First-principles data

AlTi(BO3)2 [#148]; r²SCAN+U, quasi-harmonic to first order, at constant pressure, with the electrons' part, if any; CP (r²SCAN+U, T = 300 K) 148 J/(mol K)
Ca5Ag2Bi5 [#12]; r²SCAN+rVV10; E_hull 53 meV atom⁻¹; cohesive energy per atom 3.25 eV/atom; density of states at the Fermi energy 0.28 per eV per atom; bare Sommerfeld coefficient 7.9 mJ/(mol K²); calculated density 6.93 g/cm3; heat of formation with spin-orbit effects included -0.721 eV/atom
Y2Au15In2 [#166]; DFT-r2SCAN; E_hull 99 meV atom⁻¹; cohesive energy per atom 3.68 eV/atom; density of states at the Fermi energy 0.34 per eV per atom; bare Sommerfeld coefficient 15.0 mJ/(mol K²); calculated density 14.72 g/cm3; heat of formation with spin-orbit effects included -0.299 eV/atom
Sr2Pt4Ga3Sb [#115]; DFT-r2SCAN; E_hull 34 meV atom⁻¹; cohesive energy per atom 4.65 eV/atom; density of states at the Fermi energy 0.36 per eV per atom; bare Sommerfeld coefficient 8.5 mJ/(mol K²); calculated density 10.36 g/cm3; heat of formation with spin-orbit effects included -0.880 eV/atom